Computed values

According to GGA-PBE, rocksalt HfN has a unit-cell volume of 94.23 Å³ and a number of atoms in the cell of 8. At the r²SCAN level, Ga5N4 (P3m1) shows a unit-cell volume (9 atoms) of 111.8 Å³. According to r²SCAN, L11 PdPt has a conventional cell volume (hexagonal axes, Z = 3) of 90.66 Å³ and a volume per atom of 15.11 Å³. According to HSE06+D3, Cr2O11Ta2 (R-3m) has a conventional cell volume (hexagonal axes) of 656.3 Å³, a number of atoms in the cell of 45 and a volume per atom of 14.58 Å³. According to r²SCAN, In6Sr (P4/nbm) has a volume of the conventional unit cell of 396.8 Å³, a number of formula units Z of 2 and a volume per atom of 28.34 Å³. According to rev-vdW-DF2, GePt6Si2 (P-6) has a unit cell volume of 136.4 Å³ and a number of formula units Z of 1. At the GGA-PBEsol level, Cu3Ni2 (C2/m) shows a volume of the conventional unit cell (Z = 2) of 109.6 Å³. According to MACE-MPA-0 (machine-learned potential), NbO4Ru (Cmmm) has a volume of the unit cell of 140.0 Å³, a number of formula units Z of 2 and a volume per atom of 11.66 Å³. At the r²SCAN level, AlBa2NbO6 (Fm-3m) shows a cell volume (40 atoms) of 507.2 Å³. According to PET-OMAD-S (machine-learned potential), AgMo6Pt (Pm-3) has a cell volume V of 122.5 Å³, a number of formula units Z of 1 and a volume per atom of 15.31 Å³. According to r²SCAN+D3(BJ), BaF4Pb (P4/nmm) has a volume of the unit cell of 205.1 Å³ and a number of formula units Z of 2. At the GFN1-xTB (tight binding) level, CSi7 (Amm2) shows a cell volume V of 305.2 Å³ and a number of atoms in the cell of 16. According to SCAN+rVV10, FHMg4N2 (Imma) has a volume of the unit cell (32 atoms) of 348.3 Å³. At the r²SCAN level, infinite-layer EuNiO2 shows a volume of the unit cell of 49.00 Å³, a number of formula units Z of 1 and a volume per atom of 12.25 Å³. At the r²SCAN+rVV10 level, ZnBe3ReN5 (Cc) shows a volume of the unit cell (Z = 4) of 377.2 Å³. According to r²SCAN, Zn15Hf16GeO48 (R3) has a volume of the unit cell (hexagonal axes) of 2794 Å³ and a number of atoms in the cell of 240. According to PBE+U, Ag5BiMnO6 (P-31c) has a unit cell volume (Z = 2) of 376.5 Å³ and a volume per atom of 14.48 Å³. According to PBE+D3(BJ), Sn3S5Se (P3m1) has a cell volume V (9 atoms) of 207.1 Å³ and a volume per atom of 23.02 Å³. At the r²SCAN level, Al3As7Ga4 (R3m) shows a cell volume (hexagonal axes) of 957.9 Å³ and a number of formula units Z of 3. According to r²SCAN+rVV10, La3MoS6 (Pmc21) has a volume of the conventional unit cell (80 atoms) of 1798 Å³. According to PW91, α-GeTe has a volume of the conventional unit cell (hexagonal axes) of 167.5 Å³, a number of atoms in the cell of 6 and a volume per atom of 27.92 Å³. According to rVV10, Mg2Si (Fm-3m) has a cell volume V (12 atoms) of 257.2 Å³. At the GGA-PBEsol level, AgInSeTe (R-3m) shows a unit cell volume (hexagonal axes, Z = 6) of 618.5 Å³ and a volume per atom of 25.77 Å³. According to PET-OMAD-S (machine-learned potential), CaIPSr (R3m) has a unit-cell volume (hexagonal axes, 12 atoms) of 370.2 Å³ and a volume per atom of 30.85 Å³. At the rVV10 level, SbP3 (P1) shows a cell volume V of 91.86 Å³ and a number of formula units Z of 1. At the r²SCAN+D4 level, NH4HPCl3 (P-1) shows a cell volume (20 atoms) of 303.0 Å³. According to r²SCAN+rVV10, Bi2Sn3 (R-3m) has a volume of the conventional unit cell (hexagonal axes, 30 atoms) of 1076 Å³. At the GGA-PBEsol level, AgAlMg (Cmcm) shows a volume of the conventional unit cell (Z = 4) of 219.7 Å³ and a volume per atom of 18.31 Å³. At the rVV10 level, delafossite ScCuO2 (R-3m) shows a unit-cell volume (hexagonal axes) of 158.0 Å³, a number of formula units Z of 3 and a volume per atom of 13.16 Å³. At the GGA-PBEsol level, N2Zn3 (P63/mmc) shows a volume of the unit cell (Z = 2) of 115.3 Å³. At the r²SCAN level, LaRh2P2 (P4/nmm) shows a cell volume V of 169.5 Å³, a number of atoms in the cell of 10 and a volume per atom of 16.95 Å³. At the r²SCAN level, Al2HfZn (Cmmm) shows a volume of the unit cell of 130.7 Å³ and a number of atoms in the cell of 8.